{"compound": "Ga2SeS", "space_group": "P-6m2", "method": "revPBE+D3(BJ)", "unit cell volume [Å³]": 179.8, "number of atoms in the cell": 8}
{"compound": "Li2PdSn", "space_group": "F-43m", "method": "r²SCAN", "unit cell volume (16 atoms) [Å³]": 254.2}